* rhombohedral intermetallic Zr₆IrIn (space group R3̄): r²SCAN reflectivity at 450 nm 52 %, reflectivity at 550 nm 59 %, reflectivity at 633 nm 61 %, reflectivity at 650 nm 61 %
* orthorhombic intermetallic Pd₆Zn₅Al (space group Immm): r²SCAN reflectivity at 450 nm 45 %, reflectivity at 550 nm 55 %, reflectivity at 633 nm 64 %, reflectivity at 650 nm 66 %
* LaRh2Ga (space group Pmmn): r²SCAN reflectivity at 450 nm 51 %, reflectivity at 550 nm 56 %, reflectivity at 633 nm 58 %, reflectivity at 650 nm 57 %
* PdGa4 (space group P-421c): r²SCAN reflectivity at 450 nm 72 %, reflectivity at 550 nm 73 %, reflectivity at 633 nm 75 %, reflectivity at 650 nm 75 %